- Y$_2$Po$_2$O$_7$ (331) surface (space group Fd$\bar{3}$m, no. 227): r2SCAN (remark: perhaps lowered by a distortion) γ$_{surf}$ 0.48 J m⁻²
- InSi$_8$P (11$\bar{2}$0) surface (space group R3m, no. 160): r2SCAN γ$_{surf}$ 1.38 J m⁻²
- Ca$_3$CuIn$_3$Si$_2$ (10$\bar{1}$0) surface (space group P$\bar{6}$2m, no. 189), 18.7 Å film: r²SCAN+D3(BJ) (remark: doubtful: it includes the strain energy of another functional's geometry) γ$_{surf}$ 1.11 J m⁻²
- Sc2PtSn (space group P21/m), (010) surface, 4.4 Å film: r2SCAN γ$_{surf}$ 1.31 J m⁻²
- SrLa$_2$Y$_2$Al$_2$SiO$_{12}$ (110) surface (space group I4$_1$/acd, no. 142): r2SCAN (remark: perhaps lowered by a distortion) γ$_{surf}$ 1.92 J m⁻²
- CaGa2O4 (space group P21/c), (001) surface, ending in 2 O over O, O, CaGa, CaGa, Ga, Ga, O, O, 2 O, 2 O, O, O, Ga, Ga, CaGa and Ga: r2SCAN γ$_{surf}$ 1.50 J m⁻²
- Ta$_3$Re (331) surface (space group Fm$\bar{3}$m, no. 225): r2SCAN γ$_{surf}$ 3.16 J m⁻²
- CaBi$_2$O$_4$ (11$\bar{1}$) surface (space group C2/c, no. 15): r2SCAN γ$_{surf}$ 0.37 J m⁻²
- Li2ZnGeO4 (space group Pc), (10-2) surface: r2SCAN γ$_{surf}$ 1.14 J m⁻²
- SF$_4$ (210) surface (space group Fdd2, no. 43): r²SCAN+rVV10 γ$_{surf}$ 0.10 J m⁻²
- Sm2(CN2)3 (space group C2/m), (110) surface, ending in CN2 over Sm: r2SCAN γ$_{surf}$ 0.74 J m⁻²
- HgBiSb (001) surface (space group C2/m, no. 12): r²SCAN+rVV10 (remark: perhaps lowered by a distortion) γ$_{surf}$ 0.47 J m⁻²
- Cs6TlPb5Br18 (space group P-1), (110) surface: r²SCAN+rVV10 γ$_{surf}$ 0.24 J m⁻²
- Ta$_3$Nb$_3$V$_2$Ir$_8$Ge$_8$ (100) surface (space group Pm, no. 6): r2SCAN γ$_{surf}$ 2.05 J m⁻²
- Al2SiTe (space group I-42d), (110) surface, 10.5 Å film: r2SCAN γ$_{surf}$ 0.74 J m⁻²
- RbPrCdS$_3$ (130) surface (space group Cmcm, no. 63): r²SCAN+rVV10 γ$_{surf}$ 0.48 J m⁻²
- Zr$_3$S (001) surface (space group Cmcm, no. 63), half a plane of ZrS termination above Zr: r2SCAN γ$_{surf}$ 1.83 J m⁻²
- L12 Cu$_3$Ag (221) surface (space group Pm$\bar{3}$m, no. 221): r2SCAN γ$_{surf}$ 1.43 J m⁻²
- NaSr$_3$CdAsS$_3$ (0001) surface (space group R3m, no. 160): r2SCAN γ$_{surf}$ 0.32 J m⁻²
- Nb$_5$GaGe$_3$ (11$\bar{2}$0) surface (space group P6$_3$/mcm, no. 193): r2SCAN γ$_{surf}$ 1.83 J m⁻²
- DyCd2 (space group P6/mmm), (10-12) surface: r2SCAN γ$_{surf}$ 1.04 J m⁻²
- LaMg$_2$Ni (100) surface (space group Cmcm, no. 63), LaMg$_2$Ni termination above LaMg$_2$Ni: r2SCAN γ$_{surf}$ 0.98 J m⁻²
- AlVO$_4$ (110) surface (space group F$\bar{4}$3m, no. 216): r2SCAN (remark: may be polar) γ$_{surf}$ 1.99 J m⁻²
- Fe3Co7 (space group C2/m), (201) surface: r²SCAN+rVV10 γ$_{surf}$ 3.04 J m⁻²
- Fe$_2$O$_3$ (010) surface (space group Cmc2$_1$, no. 36): r²SCAN+U γ$_{surf}$ 0.98 J m⁻² [measured: Fe2O3 (R-3c): mean surface energy 1.357 J/m²]
- CaCr$_2$P$_2$ (101) surface (space group I4/mmm, no. 139), P termination above Cr: r2SCAN γ$_{surf}$ 1.16 J m⁻²
- TiMnPtAl (110) surface (space group F$\bar{4}$3m, no. 216), 6.3 Å film: MACE-MPA-0 (machine-learned potential) γ$_{surf}$ 1.77 J m⁻²
- ScTi$_3$Co$_3$Pd$_9$ (0001) surface (space group P$\bar{3}$m1, no. 164): r2SCAN γ$_{surf}$ 1.60 J m⁻²
- Mn$_2$Pt$_5$Ga (001) surface (space group Pbam, no. 55): r2SCAN γ$_{surf}$ 1.92 J m⁻²
- ScHf (10$\bar{1}$2) surface (space group P$\bar{6}$m2, no. 187): r2SCAN γ$_{surf}$ 1.66 J m⁻²
- Pd$_5$Ag (110) surface (space group P4/mmm, no. 123), 11.7 Å film: PBEsol γ$_{surf}$ 1.78 J m⁻²
- SrMg$_2$Pt (11$\bar{2}$0) surface (space group R3m, no. 160), 6.9 Å film: PBEsol γ$_{surf}$ 0.76 J m⁻²